Computed values

[G0W0 from r2SCAN (with r2SCAN's spin-orbit coupling added)] Bi2Ge2O7 [Fd-3m]: calculated G0W0+SOC direct band gap = 4.13 eV, calculated Eg,dir − Eg (G0W0+SOC) = 0.17 eV